{"formula": "C2Sc2Zr", "sg": "R-3m", "xc": "r2SCAN", "remark": "elastically unstable", "density [g/cm³]": 4.19}
{"formula": "PTi3", "sg": "P42/n", "xc": "r2SCAN", "states at the Fermi level [per eV per atom]": 0.61}
{"formula": "arsenopyrite-type RuSbTe", "sg": "P21/c", "xc": "HSE06 + SOC", "undoped conductivity over relaxation time (600 K) [×10¹⁸ per Ω m s]": 0.00037, "undoped conductivity over relaxation time (900 K) [×10¹⁸ per Ω m s]": 0.021}
{"formula": "AuNbPdZn", "sg": "P4mm", "xc": "r2SCAN", "field gradient's asymmetry (Nb)": 0.00, "field gradient Vzz (Pd) [×10²¹ V/m²]": 2.63, "field gradient's asymmetry (Pd)": 0.00}
{"formula": "GaTeY2", "sg": "Cmcm", "case": "(111) surface plane, YGa-terminated, with Y beneath", "xc": "r2SCAN+rVV10", "work function [eV]": 3.49}
{"formula": "GaAlNAs", "sg": "R3m", "xc": "r2SCAN", "density of states within about 0.2 eV of the Fermi level [states/eV per atom]": 0.100}
{"formula": "CaTe5Zn4", "sg": "I-4m2", "xc": "PBEsol", "mean electron mass [m_e]": 0.11}
{"formula": "MnNi9Zn2", "sg": "P4/mmm", "xc": "r2SCAN", "interband ε2 (3 eV)": 13, "interband ε2 (5 eV)": 7.6}
{"formula": "AlNiTi2", "sg": "I4/mmm", "case": "Al_{Ni}^× defect, supercell size: 32 atoms, reference: pure elements", "xc": "optPBE-vdW", "remark": "doubtful: it includes the strain energy of another functional's geometry", "defect formation energy [eV]": 0.88}
{"formula": "Pb4SnS5", "sg": "I4/m", "case": "(100) surface, 13.9 Å film", "xc": "HSE06", "surface energy [J/m2]": 0.25}
{"formula": "Al2MgSe3Te", "sg": "Pnma", "xc": "HSE06", "calculated band gap [eV]": 2.28}
{"formula": "As3In4N", "sg": "P3m1", "case": "same cell size and shape as In4NP3", "xc": "SG4", "density of states within about 0.2 eV of the Fermi level [states/eV per atom]": 0.087}
{"formula": "AlCoGa2Ir2Ti3", "sg": "Amm2", "xc": "r2SCAN", "elastic constant (C11) [GPa]": 290, "elastic constant (C12) [GPa]": 108, "elastic constant (C13) [GPa]": 113, "elastic constant (C22) [GPa]": 323, "elastic constant (C23) [GPa]": 158, "elastic constant (C33) [GPa]": 328}
{"formula": "O7Pt2Zn2", "sg": "Fd-3m", "xc": "r2SCAN", "plasma frequency [eV]": 1.94, "rms Fermi velocity [×10⁵ m/s]": 1.63, "resistivity times mean free path [×10⁻¹⁶ Ω m²]": 22.7, "spin polarisation of current [%]": -61}
{"formula": "orthorhombic-I ZrO2", "sg": "Pbca", "case": "interstitial Zr", "xc": "r2SCAN with HSE06 band edges", "remark": "further charges may be stable", "transition level above valence band (+5/+4) [eV]": 0.58, "transition level below conduction band (+5/+4) [eV]": 4.79, "transition level above valence band (+4/+3) [eV]": 3.45, "transition level below conduction band (+4/+3) [eV]": 1.93, "transition level above valence band (+3/+2) [eV]": 3.71, "transition level below conduction band (+3/+2) [eV]": 1.67}
{"formula": "Pd2Sc2Sn", "sg": "R-3m", "case": "V_{Sn}^× defect, simulation box of 35 atoms", "xc": "HSE12s", "density of states within about 0.4 eV of the Fermi level [states/eV per atom]": 0.329}